First-principles data

Al(111) on Ca-ended CaZrO3(010) (orthorhombic perovskite structure) / r2SCAN+rVV10 (remark: this method failed its lab check) / work of separation 1.13 J/m² / work of adhesion (at most twice the metal's surface energy) 1.13 J/m² / contact angle 84 degrees
NdS (100) (Fm-3m) deposited on TiC (100) (Fm-3m) / r2SCAN+rVV10 / work of separation 1.31 J/m² / shortest distance across 2.61 Å / contact potential -2.28 eV